First-principles data

At the DFT-r2SCAN level, ZrNb$_2$Rh$_5$ in Pbam shows a zirconium electric field gradient (V$_{zz}$) of -3.45 ×10²¹ V/m², a Zr quadrupolar asymmetry parameter η$_Q$ of 0.83, a magnitude of C$_Q$(Zr) of 14.7 MHz, a highest-frequency Zr NQR line of 3.99 MHz, a niobium electric field gradient (V$_{zz}$) of -2.33 ×10²¹ V/m² and a Nb quadrupolar asymmetry parameter η$_Q$ of 0.40. At the DFT-r2SCAN level, Hf3MnCo8 in R3m shows a calculated fundamental gap including spin–orbit effects of 0.00 eV. According to DFT-r2SCAN, Mg3HgSe4 in Pmn21 has a n$_a$ of 2.281, a n$_b$ of 2.254 and a refractive index for polarisation parallel to the c-axis of 2.285. According to r2SCAN+rVV10, Sr$_2$Y$_3$Te$_6$ in C2/m has a 450 nm reflectance of 33 %, a 550 nm reflectance of 24 %, a 633 nm reflectance of 20 % and a 650 nm reflectance of 20 %. At the optPBE-vdW level, Mg-site In (In$_\text{Mg}$) in SrMg$_2$PtGe in I4mm (substitution level 1/10) shows an electronic DOS in a window of about ±0.4 eV centered on the Fermi energy of 0.426 states/eV per atom. At the DFT-r2SCAN level, SnNbF$_6$ in C2/m shows an unsigned on-site spin magnetic moment (Nb, w/ SOC) of 0.49 Bohr magnetons and a total spin magnetic moment with spin-orbit coupling of 1.00 μB per formula unit. According to r2SCAN+U+rVV10, CrSn$_2$F$_6$ in P$\bar{1}$ has a formation energy from the elements of -2.5 eV atom⁻¹. At the DFT-PBEsol level, Cd5BeS3Te3 in Cm (-1.2% biaxial strain in the (001) plane) shows a volume per atom of 26 Å³ per atom. At the r2SCAN+U level, MnFe(PO$_4$)$_2$ in P2$_1$/m shows an energy above the ground-state hull of 10 meV atom⁻¹ and a mass per unit volume of 3.65 g/cc. At the r2SCAN+rVV10 level, Cmce P(010) on Fm-3m NaF(100) shows a W$_{sep}$ of 0.252 J/m2, a minimum distance across the interface d$_{min}$ of 3.17 Å and an interfacial dipole of 0.329 eV. At the DFT-r2SCAN level, Y$_3$InN in Pm$\bar{3}$m shows a volume per atom of 22 Å³ per atom. At the r2SCAN+rVV10 level, Tl$_2$ZnBr$_3$Cl in P2$_1$/m shows a zinc electric field gradient (V$_{zz}$) of 0.92 ×10²¹ V/m², a Zn quadrupolar asymmetry parameter η$_Q$ of 0.90, a magnitude of C$_Q$(Zn) of 2.72 MHz, a highest-frequency Zn NQR line of 0.731 MHz, a chlorine electric field gradient (V$_{zz}$) of 10.2 ×10²¹ V/m² and a Cl quadrupolar asymmetry parameter η$_Q$ of 0.21. According to DFT-r2SCAN, Hf$_4$IrAs in P4/mcc has an average Bader volume per Hf atom of 17.6 Å3, an average Bader volume per Ir atom of 24.2 Å3 and an average Bader volume per As atom of 22.2 Å3. At the DFT-r2SCAN level, InPO$_4$·H$_2$O in P$\bar{1}$ shows a K/μ of 1.50, a longitudinal speed of sound of 5.48 km s⁻¹, a shear-wave speed c$_s$ of 3.25 km s⁻¹, an average sound velocity of 3.60 km s⁻¹, a Debye temperature (Θ$_D$) of 492 K and a minimum lattice thermal conductivity of 1.4 W/(m·K). At the r2SCAN+rVV10 level, ZrTi3O8 in Pm (-2.4% uniaxial strain along [010]) shows a m$_e$* of 4.66 mₑ. According to DFT-PBEsol, RuCuGa$_2$ in Fm$\bar{3}$m has a formation energy from the elements of -0.1 eV atom⁻¹. According to DFT-HSE06, Li$_9$Ca$_2$AlNF$_{13}$ in I4/mmm has a calculated lowest direct bandgap of 3.83 eV. According to DFT-r2SCAN, FeB-type TiSi (at a temperature of 300 K) has a frequency at 50% cumulative lattice thermal conductivity of 130 cm-1 and a frequency at 90% cumulative lattice thermal conductivity of 229 cm-1. At the r2SCAN+rVV10 shifted to the HSE06 gap level, C12H12Dy2N2O16 in P-1 shows a refractive index at 589 nm in a direction 43° from the a axis of 1.60, an index of refraction at 589 nm for light polarized almost perpendicular to the ac-plane of 1.71 and a principal index of refraction at λ = 589 nm with vibration direction 23° from c of 1.75. According to DFT-r2SCAN, TmRhB$_4$ in Pbam has a rhodium electric field gradient (V$_{zz}$) of 2.33 ×10²¹ V/m² and a Rh quadrupolar asymmetry parameter η$_Q$ of 0.98. According to r2SCAN+rVV10, melt-quenched amorphous 69.4HfO$_2$·15.6La$_2$O$_3$·15SiO$_2$ (remark: a learned potential made the glass; this method failed its lab check; its conductivities tend to be low) has an Allen–Feldman thermal conductivity κ$_{AF}$ at T = 100 K of 0.386 W/(m·K), an Allen–Feldman thermal conductivity κ$_{AF}$ at T = 150 K of 0.516 W/(m·K), an Allen–Feldman thermal conductivity κ$_{AF}$ at T = 200 K of 0.611 W/(m·K), an Allen–Feldman thermal conductivity κ$_{AF}$ at T = 250 K of 0.679 W/(m·K), an Allen–Feldman thermal conductivity κ$_{AF}$ at T = 400 K of 0.787 W/(m·K) and an Allen–Feldman thermal conductivity κ$_{AF}$ at T = 500 K of 0.819 W/(m·K). At the DFT-r2SCAN level, AlB2-type YbB$_2$ shows a Drude plasma energy ħΩ_p of 3.16 eV, a √⟨v_F²⟩ of 1.59 ×10⁵ m/s, a ρλ of 11.4 ×10⁻¹⁶ Ω m², a lowest Drude plasma frequency of 3.06 eV, a maximum plasma energy ħω_p of 3.21 eV and a resistivity scaling figure of merit ρλ for the best axis of 10.1 ×10⁻¹⁶ Ω m². According to DFT-r2SCAN, Sc$_4$C$_7$ in P2$_1$/c has a distance between nearest carbon atoms of 1.31 Å and a first-neighbor distance r(Sc–C) of 2.23 Å. At the DFT-r2SCAN level, Ba$_2$YNbO$_6$ in C2/m shows a first-neighbor distance r(Nb–O) of 2.00 Å, a first-neighbor distance r(Y–O) of 2.24 Å and a first-neighbor distance r(Ba–O) of 2.78 Å. At the DFT-r2SCAN level, the 99Ru Mössbauer effect in Hf$_3$Ru$_4$Ge in Pmmm shows a ⟨δ⟩ relative to Ru metal of -0.29 mm/s. According to DFT-r2SCAN, ZrCo$_4$Pd in F$\bar{4}$3m has an on-site magnetic moment m_Zr of -0.41 Bohr magnetons, an on-site magnetic moment m_Co of 1.84 Bohr magnetons and an on-site magnetic moment m_Pd of 0.10 Bohr magnetons. At the DFT-r2SCAN level, ZnGa$_6$Sn$_2$ in C2/m shows a number of electrons in occupied 3d states per Zn atom of 9.9, a zinc 3d band centre (filled states only, Fermi level at zero) of -8.02 eV, a number of electrons in occupied 4s states per Ga atom of 1.3, a gallium 4s band centre (filled states only, Fermi level at zero) of -5.72 eV, a number of electrons in occupied 4p states per Ga atom of 1.9 and a gallium 4p band centre (filled states only, Fermi level at zero) of -3.88 eV. At the MS1 level, RuNO$_2$F$_6$ in Cmmm (P = 6 GPa) shows a net magnetic moment μ of 0.3 μB/atom. At the r2SCAN-L level, CuSnBi in P6$_3$mc shows a volume per atom of 25 Å³ per atom. At the r2SCAN+rVV10 level, Ba$_6$TeSe$_4$ in Cmcm (at a temperature of 300 K) (remark: metallic, and in good metals electrons carry most of the heat; the lattice part leaves out scattering by electrons, so may be too high) shows an intragranular κ$_{lat}$ along the a axis (grain size 100 nm) of 2.0 W/(m·K), a lattice thermal conductivity κ$_L$ of an individual 100 nm crystallite along the b axis of 1.0 W/(m·K) and an intragrain lattice thermal conductivity along c for a grain size of 100 nm of 0.69 W/(m·K). According to DFT-r2SCAN, Pt$_2$AuGa in P4/mmm (remark: metallic, and in good metals electrons carry most of the heat) has a K/μ of 2.95, a longitudinal speed of sound of 4.14 km s⁻¹, a shear-wave speed c$_s$ of 2.00 km s⁻¹, an average sound velocity of 2.25 km s⁻¹, a Debye temperature (Θ$_D$) of 268 K and a minimum lattice thermal conductivity of 0.73 W/(m·K). At the r2SCAN, for the best-conducting or the mean polarisation level, Nd2RhAg in P21/m (remark: above a zero of ε1 at 1.68 eV that is too damped to count) shows an E$_{pl}$ of the lowest plasmon mode (best-conducting or average polarization) of 11.64 eV.